DFT results

formula & symmetry & functional & remark & energy of mixing from InGa4P4Sb and InGa4N4Sb in the Imm2 structure [meV/atom] \\
\hline
InGa$_4$PN$_3$Sb & Cm & PET-OMat-S (machine-learned potential) & doubtful: the cell and its end members may not have kept one structure & 91.18 \\